Simulation summary

We ran HSE on F5SrTi (space group P2_1/c, monoclinic) and found that its theoretical energy band gap is 3.31 eV.
We ran SCAN on Ag2BaNi3 (space group P6/mmm, hexagonal) and found that its theoretical energy band gap is 0.00 eV.
When FeInPb (space group Ima2, orthorhombic) is calculated with r²SCAN, the theoretical energy band gap is 0.00 eV.
When La3S6Sc (space group P2_1/m, monoclinic) is calculated with HSE, the theoretical energy band gap is 1.87 eV.
We ran HSE on CsCl-type MgO and found that its theoretical energy band gap is 4.26 eV. In the lab, MgO (Fm-3m) shows a band gap of 7.6 eV.
When GdO4Rb2Tm (space group P-3m1, trigonal) is calculated with HSE (remark: 4f levels left out), the theoretical energy band gap is 5.20 eV.
When LaO6PtSb (space group P312, trigonal) ((10-10) biaxial strain, ε = -2.4%) is calculated with mTASK, the theoretical energy band gap is 3.30 eV.
When Cu4ErGe4Y3 (space group P6_3mc, hexagonal) is calculated with r2SCAN+rVV10 (remark: 4f levels left out), the theoretical energy band gap is 0.00 eV.